{"compound": "AgAuGaSc", "space_group": "F-43m", "system": "197Au Mössbauer effect", "method": "r2SCAN", "quadrupolar splitting for Au [mm/s]": 0.00}
{"compound": "AuBiCaSr", "space_group": "F-43m", "system": "197Au Mössbauer effect", "method": "r2SCAN+rVV10", "quadrupolar splitting for Au [mm/s]": 0.00}
{"compound": "AgAu2Mg", "space_group": "Fm-3m", "system": "197Au Mössbauer effect", "method": "r2SCAN", "quadrupolar splitting for Au [mm/s]": 0.00}